{"formula": "double perovskite Sr2InTaO6", "xc": "r2SCAN", "rms displacement at 298 K (Sr, a) [Å]": 0.084, "rms displacement at 298 K (Sr, b) [Å]": 0.088, "rms displacement at 298 K (Sr, c) [Å]": 0.085, "rms displacement at 298 K (In, a) [Å]": 0.059, "rms displacement at 298 K (In, b) [Å]": 0.058, "rms displacement at 298 K (In, c) [Å]": 0.060}
{"formula": "Al2 Cr1 In1 S6", "sg": "C2/c, no. 15", "xc": "r2SCAN", "rms displacement at 298 K (In, a) [Å]": 0.102, "rms displacement at 298 K (In, b) [Å]": 0.092, "rms displacement at 298 K (In, c) [Å]": 0.088, "rms displacement at 298 K (Al, a) [Å]": 0.085, "rms displacement at 298 K (Al, b) [Å]": 0.088, "rms displacement at 298 K (Al, c) [Å]": 0.087}